Calculated properties

| Compound | Space group | Theory | Result |
|---|---|---|---|
| monoclinic CaVGeO5 | C2/c | PBE+U | unit cell volume (32 atoms) 395.2 Å³; volume per atom 12.35 Å³ |
| rhombohedral IrRu | R-3m | DFT (LDA) | unit cell volume (hexagonal axes, 6 atoms) 81.20 Å³ |
| rhombohedral Er2BiTe | R-3m | MACE-MPA-0 (machine-learned potential) | unit cell volume (hexagonal axes) 357.9 Å³; number of formula units Z 3 |
| monoclinic AgAlSiTe2Se2 | C2 | DFT-PBEsol | unit cell volume 374.5 Å³; number of formula units Z 2 |
| 3R-MoS2 | - | rev-vdW-DF2 | unit cell volume (hexagonal axes, 9 atoms) 160.7 Å³; volume per atom 17.85 Å³ |
| hexagonal LaNi2Al3 | P6/mmm | r2SCAN+rVV10 | unit cell volume 100.2 Å³; number of atoms in the cell 6 |
| orthorhombic Co2N | Pnnm | hybrid DFT (HSE06) | unit cell volume (6 atoms) 52.14 Å³ |
| Cd2OS | I-42d | MACE-MPA-0 (machine-learned potential) | unit cell volume (16 atoms) 335.8 Å³ |
| orthorhombic TiWAl2Co2 | C222_1 | EAM (force field) | unit cell volume (24 atoms) 352.4 Å³; volume per atom 14.69 Å³ |
| cubic Pb2CaMoO6 | Fm-3m | DFT-PBE | unit cell volume 581.1 Å³; number of formula units Z 4 |
| monoclinic Sc3Au2Zn2Ge2 | Cm | hybrid DFT (HSE06) | unit cell volume (18 atoms) 326.0 Å³ |
| trigonal GaAlSb2 | P3m1 | DFT-PBEsol | unit cell volume (12 atoms) 346.1 Å³; volume per atom 28.85 Å³ |